Calculated properties

NbPt3 (space group Pm-3m), +1% biaxial strain in the (001) plane
functional: r2SCAN meta-GGA
min. optical phonon freq. at Γ (imag. as negative): 93.30 cm⁻¹